Simulation summary

| Crystal | Symmetry | Theory | Compression modulus [GPa] |
|---|---|---|---|
| PRhS | P213, no. 198 | r2SCAN+rVV10 | 179 |
| AuIn2O6Sc | P-1, no. 2 | PBEsol | 167 |